ludwigite Ni₅SnO₄(BO₃)₂ was studied in r2SCAN+U, where its total magnetic moment per formula unit equals 0.00 μ_B.
Pa₃Si in Pm3̄m was studied in GGA-PBE, where its total magnetic moment equals 0.00 μB/formula unit.
Within GGA-PBEsol, CdFeSSe in Cm is found to have a magnetic moment of 0.00 μB per formula unit.
Within N12, Co₃Ge in I4/mmm (remark: another spin order may be lower) is found to have a net moment per formula unit of 2.52 μB.
CsVSSe₂ in P1̄ was studied in HSE06 (remark: other calculations of this phase find no net moment), where its magnetic moment equals 1.0 μB per formula unit.
Within HSE06, LaGdGa₂Al₆ in Amm2 (remark: another spin order may be lower) is found to have a magnetic moment per formula unit of 7.21 μB.
Within r2SCAN+rVV10, K₂MgBr₄ in I4/mmm is found to have a magnetic moment of 0.00 μB/formula unit.
Li₂Ti₃Pd₂AuTlAl₂ in Imm2 was studied in B3LYP, where its magnetic moment per formula unit equals 0.00 μB.
Na₆VBr₆Cl₂ in Fm3̄m was studied in r2SCAN+U+rVV10, where its total spin moment per formula unit equals 0.00 μB.
Within LDA, Co₃Ni₂Ag₃ in Cmmm (remark: another spin order may be lower) is found to have a total spin moment of 6.02 μB/formula unit.
Within r2SCAN+rVV10, SrP₂ in P2₁/c is found to have a total spin moment of 0.00 μB/formula unit.
Within r2SCAN+U+rVV10, Cu₄O₃ in I4₁/amd is found to have a total spin moment of 0.00 μB per formula unit.